With r2SCAN, we obtain for CoNi4Ru2Al4 (P3m1) an electronic DOS in a window of about ±0.4 eV centered on the Fermi energy of 0.666 states/eV per atom, a spin polarization around the Fermi energy of -28.37 % and a maximum site-projected spin moment of 1.117 Bohr magnetons. Calculations on La2VIr4Si3 (P-4m2) with r²SCAN+D3(BJ) yield an electronic DOS in a window of about ±0.4 eV centered on the Fermi energy of 0.571 states/eV per atom, a spin polarization around the Fermi energy of -6.96 % and a maximum site-projected spin moment of 0.931 Bohr magnetons. Calculations on PdCd2 (I4/mcm) with mBEEF yield an electronic DOS in a window of about ±0.4 eV centered on the Fermi energy of 0.282 states/eV per atom. Calculations on the neutral O_i defect in PtNi2Cu3 (Cm) (36-atom cell) with HSE06 yield an electronic DOS in a window of about ±0.4 eV centered on the Fermi energy of 0.433 states/eV per atom.